DFT (r2SCAN) run on rhombohedral Pd20 Sb7 [No. 148] finished: PDOS(E_F) of palladium 4d orbitals per eV per atom of Pd = 0.25, PDOS(E_F) of antimony 5s orbitals per eV per atom of Sb = 0.071, PDOS(E_F) of antimony 5p orbitals per eV per atom of Sb = 0.37
DFT (r2SCAN) run on orthorhombic Ni3 Sc2 Si5 [No. 72] finished: PDOS(E_F) of scandium 3d orbitals per eV per atom of Sc = 0.42, PDOS(E_F) of nickel 3d orbitals per eV per atom of Ni = 0.24, PDOS(E_F) of silicon 3p orbitals per eV per atom of Si = 0.16
DFT (r2SCAN) run on hexagonal B1 C1 Sc1 [No. 194] finished: PDOS(E_F) of scandium 3d orbitals per eV per atom of Sc = 0.24, PDOS(E_F) of boron 2p orbitals per eV per atom of B = 0.048, PDOS(E_F) of carbon 2p orbitals per eV per atom of C = 0.041
DFT (r2SCAN) run on orthorhombic Ba1 La1 Pd10 [No. 47] finished: PDOS(E_F) of barium 5d orbitals per eV per atom of Ba = 0.18, PDOS(E_F) of lanthanum 5d orbitals per eV per atom of La = 0.22, PDOS(E_F) of lanthanum 4f orbitals per eV per atom of La = 0.031, PDOS(E_F) of palladium 4d orbitals per eV per atom of Pd = 1.00
DFT (r2SCAN) run on monoclinic Au7 Pd3 [No. 12] finished: PDOS(E_F) of palladium 4d orbitals per eV per atom of Pd = 0.27, PDOS(E_F) of gold 5d orbitals per eV per atom of Au = 0.10
DFT (r2SCAN) run on monoclinic N6 Sc5 Ti1 [No. 12] finished: PDOS(E_F) of scandium 3d orbitals per eV per atom of Sc = 0.18, PDOS(E_F) of titanium 3d orbitals per eV per atom of Ti = 0.51, PDOS(E_F) of nitrogen 2p orbitals per eV per atom of N = 0.045
DFT (r2SCAN) run on tetragonal Al4 Cu3 Rh1 [No. 123] finished: PDOS(E_F) of rhodium 4d orbitals per eV per atom of Rh = 0.82, PDOS(E_F) of copper 3d orbitals per eV per atom of Cu = 0.067, PDOS(E_F) of aluminum 3p orbitals per eV per atom of Al = 0.21
DFT (r2SCAN) run on triclinic Ag1 Au4 Pd7 [No. 2] finished: PDOS(E_F) of palladium 4d orbitals per eV per atom of Pd = 1.20, PDOS(E_F) of silver 4d orbitals per eV per atom of Ag = 0.11, PDOS(E_F) of gold 5d orbitals per eV per atom of Au = 0.25
DFT (r2SCAN) run on tetragonal Al8 Cu4 Pr1 [No. 139] finished: PDOS(E_F) of praseodymium 5d orbitals per eV per atom of Pr = 0.56, PDOS(E_F) of copper 3d orbitals per eV per atom of Cu = 0.062, PDOS(E_F) of aluminum 3p orbitals per eV per atom of Al = 0.17
r2SCAN+rVV10 run on Gd2TeI2 [R-3m] finished: PDOS(E_F) of gadolinium 5d orbitals per eV per atom of Gd = 0.61, PDOS(E_F) of gadolinium 4f orbitals per eV per atom of Gd = 0.11, PDOS(E_F) of tellurium 5s orbitals per eV per atom of Te = 0.001, PDOS(E_F) of tellurium 5p orbitals per eV per atom of Te = 0.029, PDOS(E_F) of iodine 5p orbitals per eV per atom of I = 0.031
DFT (r2SCAN) run on Hf3Ti3NiSb2 [P-62m] finished: PDOS(E_F) of hafnium 5d orbitals per eV per atom of Hf = 0.49, PDOS(E_F) of titanium 3d orbitals per eV per atom of Ti = 0.66, PDOS(E_F) of nickel 3d orbitals per eV per atom of Ni = 0.26, PDOS(E_F) of antimony 5s orbitals per eV per atom of Sb = 0.003, PDOS(E_F) of antimony 5p orbitals per eV per atom of Sb = 0.048
DFT (r2SCAN) run on tetragonal Ge4 La2 Pd1 Zn3 [No. 115] finished: PDOS(E_F) of lanthanum 5d orbitals per eV per atom of La = 0.43, PDOS(E_F) of lanthanum 4f orbitals per eV per atom of La = 0.097, PDOS(E_F) of palladium 4d orbitals per eV per atom of Pd = 0.25, PDOS(E_F) of zinc 3d orbitals per eV per atom of Zn = 0.014, PDOS(E_F) of germanium 4s orbitals per eV per atom of Ge = 0.044, PDOS(E_F) of germanium 4p orbitals per eV per atom of Ge = 0.32
DFT (r2SCAN) run on hexagonal Ag1 Sn1 Ti6 [No. 187] finished: PDOS(E_F) of titanium 3d orbitals per eV per atom of Ti = 0.69, PDOS(E_F) of silver 4d orbitals per eV per atom of Ag = 0.066, PDOS(E_F) of tin 5s orbitals per eV per atom of Sn = 0.004, PDOS(E_F) of tin 5p orbitals per eV per atom of Sn = 0.085
DFT (r2SCAN) run on orthorhombic Cu1 Ir6 Rh5 [No. 71] finished: PDOS(E_F) of rhodium 4d orbitals per eV per atom of Rh = 1.28, PDOS(E_F) of iridium 5d orbitals per eV per atom of Ir = 1.11, PDOS(E_F) of copper 3d orbitals per eV per atom of Cu = 0.47
DFT (r2SCAN) run on orthorhombic Ca2 Sn3 Zn2 [No. 63] finished: PDOS(E_F) of calcium 3d orbitals per eV per atom of Ca = 0.25, PDOS(E_F) of zinc 3d orbitals per eV per atom of Zn = 0.008, PDOS(E_F) of tin 5s orbitals per eV per atom of Sn = 0.035, PDOS(E_F) of tin 5p orbitals per eV per atom of Sn = 0.28
DFT (r2SCAN) run on orthorhombic Ca1 In3 Mg1 Rh1 [No. 51] finished: PDOS(E_F) of calcium 3d orbitals per eV per atom of Ca = 0.27, PDOS(E_F) of rhodium 4d orbitals per eV per atom of Rh = 0.35, PDOS(E_F) of indium 5s orbitals per eV per atom of In = 0.036, PDOS(E_F) of indium 5p orbitals per eV per atom of In = 0.41